Formula  Space group  System  Method  Remark  CBM effective mass [m0]
BaCrKO4  Pnma, No. 62  -  r²SCAN+U  -  5.20
BrClV  P3m1, No. 156  -  r²SCAN+U+rVV10  -  4.50
BaCO3  C2/m  -  r²SCAN  -  0.86
SrGaAlS4  P4/nbm  -  HSE  -  0.39
Cd2HgMgS4  Amm2, No. 38  -  LDA  -  0.09
Al2In2N7Sc3  R-3m, No. 166  -  GGA-PBEsol  -  0.38
Fr2NiS4V  Fddd, No. 70  -  r²SCAN+rVV10  -  19.00
Cu2ZrTe3  C2/m  -  HSE06 + SOC  -  0.62
CrH6LiRb2  P-3m1, No. 164  -  PBEsol+SOC  -  1.44
Ta4Ir5Sb5  I-4  -  r²SCAN  -  0.64
CrGeO6V  P42nm, No. 102  -  r²SCAN+U  -  6.30
Eu6O12U  R-3, No. 148  -  r²SCAN  -  14.00
C26H38N2  P-1  -  r²SCAN+rVV10  -  3.40
Cl5FRb2Si  I4mm, No. 107  -  r²SCAN+rVV10  -  0.61
EuMnSbF  P4/nmm  -  r²SCAN  -  2.00
C10H10F6IN2P  C2/m, No. 12  -1.5% biaxial strain in the (100) plane  HSE06+D3(BJ)  doubtful  2.22
C11H15ClN2O2  P21/m, No. 11  -  r²SCAN+rVV10  -  7.10
C16H15ClN2O2S  P-1, No. 2  -  r²SCAN+rVV10  -  15.00
half-Heusler TiIrSb  F-43m  -  LDA  -  0.62
hexagonal GaS  -  -0.75% uniaxial strain along [11-20]  MS1  -  0.50
C4Ge3Si  P-6m2, No. 187  +2% uniaxial strain along [11-20], other dimensions held  HLE16  -  0.54
SrNiO3  P63mc  -  WC  -  1.63
CaMgSe4Zn2  Imm2, No. 44  -  GGA-PBEsol  -  0.16
Na3Pu2S6Sc  C2/m, No. 12  -  r²SCAN  -  37.00
CeCuMgS3  P21/m  -  r²SCAN  -  0.70
AuFSrTe  P4/nmm, No. 129  -  LDA  -  0.15
Cl4Cs2Hg  Pnma, No. 62  -  r²SCAN+rVV10  -  0.70
HgMgS2  P3m1, No. 156  -  GGA-PBEsol  -  0.10
AcAgSSe  R-3m, No. 166  -  r²SCAN+rVV10  -  0.35
Cs3NaNb4O12  Im-3m  -  AK13  doubtful  0.48
AuCsF6  R-3, No. 148  -  LMBJ  doubtful  8.06
MgZn5S6  C222  -2% uniaxial strain along [001]  HSE  -  0.21